Computed values

Ti2HfN [Cmmm, no. 65]; r2SCAN; computed band gap: 0.00 eV
chalcopyrite GaAs0.5P0.5; r2SCAN (remark: signs depend on the cell's orientation); Pockels coefficient (r41): 1.70 pm/V; Pockels coefficient (r63): 1.68 pm/V
ordered Ta0.25Nb0.75Cr2 [P3m1, no. 156]; r2SCAN; volume: 13.8 Å³/atom
amorphous Al2HfO5, Sb incorporated on the Hf site (Sb_Hf); HSE06 (remark: this method failed its lab check; a learned potential made the glass); standard deviation over sites of the transition level above valence band (+1/0): 0.45 eV; standard deviation over sites of the transition level above valence band (0/-1): 0.38 eV; standard deviation over sites of the transition level above valence band (+1/-1): 0.41 eV
TiV5Pd2 [P-4m2]; r2SCAN; plasma frequency: 2.38 eV; rms Fermi velocity: 1.76 ×10⁵ m/s; resistivity times mean free path: 16.8 ×10⁻¹⁶ Ω m²; lowest plasma frequency: 2.20 eV; highest plasma frequency: 2.71 eV; resistivity times mean free path along best axis: 13.3 ×10⁻¹⁶ Ω m²
Sn3TiO8 [Immm, no. 71]; HSE06 (remark: without LO-TO splitting); highest zone-center phonon: 786 cm-1
AlCuZr(11-20) slab [P-6m2, no. 187], 4.2 Å thick film; r2SCAN; mean distance to the nearest neighbour: 2.599 Å; distance between the film's outermost nuclei: 2.631 Å; shortest distance between two atoms: 2.559 Å
ScPtIn [P-62m]; r2SCAN; mean Bader charge (Sc): 1.64 e; mean Bader charge (Pt): -1.79 e; mean Bader charge (In): 0.15 e